Q: What does r2SCAN+rVV10 give for In3AsSe3 (Pmm2)?
A: The calculated density is 5.33 g cm⁻³, the decomposition energy ΔEd (compound minus competing phases) is 19 meV per atom and the atomisation energy per atom is 3.29 eV per atom.

Q: What does HSE06 give for LuHO (P4/nmm)?
A: The volume per atom is 13 Å^3/atom.

Task: estimate the r²SCAN result for BiP (P63mc).
Answer: net magnetization 0.0 μ_B/atom

Q: What does WC give for LaMg2Ge2 (P-3m1)?
A: The theoretical band-gap energy is 0.0 eV.

Q: What does PET-MAD-S 1.6 (machine-learned potential) give for Hg5Se2Te3 (R3m)?
A: The lowest Γ-point phonon frequency excluding acoustic modes (imaginary reported as negative) is 13.64 1/cm.

Q: What does r²SCAN give for Gd8O5N4H2 (R3m)?
A: The calculated density is 8.28 g cm⁻³, the decomposition energy ΔEd (compound minus competing phases) is 87 meV per atom and the atomisation energy per atom is 6.10 eV per atom.

Q: What does r²SCAN give for Na2TiO3 (C2/c)?
A: The theoretical minimum vertical gap between the valence and conduction bands is 4.26 eV.

Task: estimate the LDA result for GaAlO3 (Pmn21) (+1% biaxial strain in the (001) plane, other dimensions held).
Answer: electron effective mass m* 0.39 m0

Q: What does r²SCAN give for SrFeN (Cmcm)?
A: The calculated density is 4.31 g cm⁻³ and the atomisation energy per atom is 4.24 eV per atom.

Q: What does r²SCAN give for Li4FeN2 (Immm)?
A: The calculated density is 2.09 g cm⁻³ and the atomisation energy per atom is 3.29 eV per atom.

Task: estimate the r²SCAN result for ScGaN2 (P3m1) (-2% biaxial strain in the (0001) plane).
Answer: electron effective mass m* 0.24 m0

Task: estimate the r²SCAN result for Hf3B4C (P63/mmc).
Answer: bulk modulus B 250 GPa